Simulation summary

Within r²SCAN, Nd1 P3 Se1 Th1 (space group P2/m, #10) is found to have a cell volume of 558.7 Å³ and a number of formula units Z of 4.
Hf1 N2 Ru1 (space group P-6m2, #187) was studied in PBE, where its unit cell volume equals 44.10 Å³ and its number of formula units Z equals 1.